DFT results

crystal; symmetry; system; method; remark; result
Nb2Hf; Cmmm, orthorhombic; -; PET-MAD-S 1.6 (machine-learned potential); -; bulk modulus B 113 GPa
CeNbO4 (cerium niobate); I4_1/amd, tetragonal; -; r2SCAN; the magnetic order is undecided; net spin moment 0.17 μB per atom
Sn2ZnMgAs4; I-4, tetragonal; O-on-As substitution; r2SCAN+rVV10 with HSE06 band edges; further charges may be stable; "(−/+) defect level above the top of the valence band 0.57 eV; (−/+) defect level below the bottom of the conduction band 0.40 eV"
Al4PtPd3Ca2; P-4m2, tetragonal; -; r2SCAN; -; DOS at E_F 0.47 per eV per atom
GaAuSiO5; C2/m, monoclinic; -; r2SCAN+rVV10; -; heat of formation -1.81 eV per atom
Y4MgO6; Cmcm; -; r2SCAN; -; "calculated density 5.33 g/cm^3; energy relative to competing phases 336 meV atom⁻¹; cohesive energy 6.39 eV per atom; electronic DOS g(E_F) 0.18 per eV per atom"
Ta6YCl18; R-3, rhombohedral; -; r2SCAN+rVV10; -; "in-plane (ab) electron effective mass 41 m₀; electron effective mass m_e* along the c direction 12 m₀"
La5Ge2C2; Pbam; -; r2SCAN; -; "EFG tensor eigenvalue V_zz for Ge -5.46 ×10²¹ V/m²; asymmetry parameter of the electric field gradient at Ge 0.53; modulus of the germanium nuclear quadrupole coupling e²Qq/h 25.9 MHz; highest nuclear quadrupole resonance frequency of germanium 4.21 MHz; EFG tensor eigenvalue V_zz for C -3.31 ×10²¹ V/m²; asymmetry parameter of the electric field gradient at C 0.30"
In3Rh2Ni; P-3m1, trigonal; -; r2SCAN; -; "number of 3d electrons per nickel atom in filled states 9.0; occupied Ni 3d band centre relative to E_F -1.68 eV; number of 4d electrons per rhodium atom in filled states 8.5; occupied Rh 4d band centre relative to E_F -2.50 eV; number of 5s electrons per indium atom in filled states 1.0; occupied In 5s band centre relative to E_F -6.91 eV"
Ag2BAsS4; Pmn2_1, orthorhombic; -; r2SCAN; -; "EFG tensor eigenvalue V_zz for Ag 6.53 ×10²¹ V/m²; asymmetry parameter of the electric field gradient at Ag 0.27; EFG tensor eigenvalue V_zz for B 0.68 ×10²¹ V/m²; asymmetry parameter of the electric field gradient at B 0.62; modulus of the boron nuclear quadrupole coupling e²Qq/h 0.671 MHz; highest nuclear quadrupole resonance frequency of boron 0.356 MHz"
K2GeF6; P-3m1; (10-10) surface, ending in K over F, from the bulk band edges; r2SCAN; -; CBM depth below vacuum 0.57 eV
FeLaBa2O6; Fm-3m, cubic; -; LC-ωPBE; not the ground state; lowest zone-center optical phonon frequency (negative if imaginary) 80.24 cm-1